Simulation summary

A S antisite on the As site in AsCdGaS (R3m) was studied in HSE06, where its (0/+) donor level above the valence band equals 1.39 eV and its (0/+) donor level below the conduction band equals 0.00 eV. Within r2SCAN+rVV10 with HSE06 band edges, a Cl dopant on a S site in Ba2S4Ti (P21/m) (on the 2e position, fractional coordinates 0.63, 0.25, 0.95) (remark: further charges may be stable) is found to have a (0/+) donor level above the valence band of 2.50 eV and a (0/+) donor level below the conduction band of 0.81 eV. Within r2SCAN with HSE06 band edges, an O vacancy defect in fergusonite NbO4Y (crystallographic site 8f, atomic coordinates (0.25, 0.47, 0.2)) (remark: further charges may be stable) is found to have a (+/2+) double donor level above the valence band of 3.28 eV, a (+/2+) double donor level below the conduction band of 1.96 eV, a (0/+) donor level above the valence band of 3.85 eV, a (0/+) donor level below the conduction band of 1.39 eV, a (−/0) acceptor level above the valence band of 4.66 eV and a (−/0) acceptor level below the conduction band of 0.58 eV. Within HSE06, a F antisite on the O site in F2Ge2Ho3LiO8 (C2/c) (crystallographic site 8f, atomic coordinates (0.23, 0.41, 0.67)) (remark: 4f levels left out) is found to have a (−/+) transition level above the valence band of 4.39 eV and a (−/+) transition level below the conduction band of 1.78 eV. A Zn dopant on a Ga site in CuGaMg2S4 (I-42m) was studied in HSE06 (remark: further charges may be stable), where its (−/0) acceptor level above the valence band equals 0.52 eV and its (−/0) acceptor level below the conduction band equals 2.44 eV. An interstitial N atom in non-crystalline Ga2O3 (mean of the individual site values) was studied in HSE06 (remark: this method failed its lab check; a learned potential made the glass), where its (3−/0) transition level above the valence band equals 2.86 eV, its (3−/0) transition level below the conduction band equals 0.88 eV, its (3−/+) transition level above the valence band equals 2.71 eV and its (3−/+) transition level below the conduction band equals 1.04 eV. Within HSE06, an O–O defect pair (O_i–O_i) in HfO4Zr (Pc) (modeled as an ordered alloy) is found to have a (0/2+) transition level above the valence band of 1.09 eV and a (0/2+) transition level below the conduction band of 4.50 eV. An O vacancy defect in C10H6N2O4 (P-1) (2i Wyckoff site with reduced coordinates (0.29, 0.43, 0.92)) was studied in HSE06, where its (0/+) donor level above the valence band equals 0.38 eV and its (0/+) donor level below the conduction band equals 2.46 eV. Within r2SCAN with HSE06 band edges, a F dopant on an O site in AlBaNbO5 (C2/c) (crystallographic site 8f, atomic coordinates (0.2, 0.43, 0.9)) (remark: further charges may be stable) is found to have a (0/+) donor level above the valence band of 3.76 eV. A Ti dopant on a Si site in non-crystalline Si2N2O (mean of the individual site values) was studied in HSE06 (remark: this method failed its lab check in oxides; a learned potential made the glass), where its (−/0) acceptor level above the valence band equals 2.90 eV, its (−/0) acceptor level below the conduction band equals 1.78 eV, its (2−/−) double acceptor level above the valence band equals 4.13 eV and its (2−/−) double acceptor level below the conduction band equals 0.56 eV. Within HSE06, a P dopant on an O site in cubic O3Y2 (remark: further charges may be stable) is found to have a (−/+) transition level above the valence band of 3.48 eV and a (−/+) transition level below the conduction band of 2.18 eV. Within DD-RSH-CAM, interstitial H in monoclinic Cu2SiS3 (Cc) is found to have a (−/+) transition level above the valence band of 1.28 eV and a (−/+) transition level below the conduction band of 1.67 eV.